First-principles data

crystal; symmetry; case; theory; remark; result
ZrNbCo; No. 69; -; DFT-r2SCAN; -; "reflectance (450 nm) 57 %; reflectance (550 nm) 59 %; reflectance (633 nm) 63 %; reflectance (650 nm) 63 %"
As2O5; P41212; O vacancy, site 8b at 0.16 0.26 0.77; r2SCAN with HSE06 band edges; further charges may be stable; "transition level above valence band (+2/0) 1.94 eV; transition level below conduction band (+2/0) 1.74 eV"
Li4FeH6; Im-3m; -; DFT-r2SCAN; -; distance to the next valence band 0.00 eV
Ba2CoIr; No. 160; -; r2SCAN+SOC; -; "orbital moments (spins along c, Co) 0.112 μB; orbital moments (spins along a, Co) 0.065 μB"
WMo2Se4S2; P3m1; -; DFT-r2SCAN; -; "refractive indices for light polarised (across c) 3.828; refractive indices for light polarised (along c) 2.331"
YPSe2S2; P-1; -; r2SCAN and r2SCAN+rVV10; -; highest polar longitudinal frequency 611 cm-1
SrPdPt2Ga4; No. 166; -; DFT-r2SCAN; -; "wavelength (dip in reflectance) 410 nm; reflectance (dip in reflectance) 31 %"
LaRhGe; P-6m2; on the lattice of LaNiGe; PBEsol+DMFT; -; "largest lasting moment of a d shell in the paramagnet 0.064 μB; largest instantaneous moment of a d shell 1.174 μB; mass enhancement of the quasiparticles 1.047"
GaAlB2N4; Pm; -; PET-OMat-S (machine-learned potential); -; lowest optical phonon at the zone centre (negative if imaginary) 196.4 cm⁻¹
Zn2Zr3O8; C2/m; -; DFT-PBEsol; -; "lowest optical phonon at the zone centre (negative if imaginary) 79.74 cm⁻¹; mean electronic relative permittivity 4.691; long-wavelength refractive index (mean over directions) 2.166"
C10H10Na2O8S2; P21/c; N on O's site, site 4e at 0.18 0.61 0.84; r2SCAN+rVV10 with HSE06 band edges; -; "transition level above valence band (0/-1) 2.95 eV; transition level below conduction band (0/-1) 0.79 eV"
GaCrO3; No. 15; -; r2SCAN+U; -; "largest atomic moment 2.44 μB; magnetisation 0.00 T; lead of parallel spins over the best other order -6 meV per magnetic atom"